crystal & space group & theory & result \\
\hline
AgOsCl5 & C2/c & r2SCAN+rVV10 & hole effective mass at 5° from the c axis 3.6 m₀; effective mass of holes in the b direction 9.0 m₀; hole effective mass at 5° from the a* axis 14 m₀ \\
Rb2Ga2O(OH)6 & Aea2 & r²SCAN & effective mass of holes in the b direction 8.6 m₀; m$_{h}$* along a 41 m₀; hole effective mass along c 45 m₀ \\
Ac$_{3}$BiSn$_{4}$O$_{14}$ & R$\bar{3}$m, no. 166 & r²SCAN & hole effective mass m$_{h}$* in the (001) plane 3.2 m₀; hole effective mass along c 2.7 m₀ \\
LaSbS$_{3}$ & Pnma, no. 62 & r²SCAN & m$_{h}$* along a 0.63 m₀; effective mass of holes in the b direction 1.0 m₀; hole effective mass along c 2.6 m₀ \\
MgMn$_{2}$Fe$_{2}$(PO$_{4}$)$_{4}$ & P1, no. 1 & r2SCAN+U & m$_{h}$* at 5° from [1$\bar{1}$0] 38 m₀ \\
Li2NiCl5 & Cmcm & r2SCAN+U+rVV10 & m$_{h}$* along a 1.1 m₀; hole effective mass along c 3.5 m₀; effective mass of holes in the b direction 5.7 m₀ \\
CsAg$_{2}$BiCl$_{6}$ & R3, no. 146 & r2SCAN+rVV10 & hole effective mass m$_{h}$* in the (001) plane 1.9 m₀; hole effective mass along c 1.2 m₀ \\
AgVF$_{6}$ & R$\bar{3}$m, no. 166 & r²SCAN & hole effective mass m$_{h}$* in the (001) plane 4.9 m₀; hole effective mass along c 16 m₀ \\
KCaP3O9 & Pnma & r²SCAN & effective mass of holes in the b direction 4.3 m₀; hole effective mass along c 46 m₀ \\
HfZr$_{2}$Se$_{6}$ & P$\bar{3}$m1, no. 164 & r2SCAN+rVV10 & hole effective mass m$_{h}$* in the (001) plane 1.4 m₀; hole effective mass along c 0.24 m₀ \\
ScAsTe & Pnma & r²SCAN & m$_{h}$* along a 0.24 m₀; effective mass of holes in the b direction 0.35 m₀; hole effective mass along c 1.5 m₀ \\
CuTiTeO6 & C2/c & r²SCAN & hole effective mass along [10$\bar{1}$] 5.7 m₀; hole effective mass at 29° from the a* axis 12 m₀; effective mass of holes in the b direction 12 m₀ \\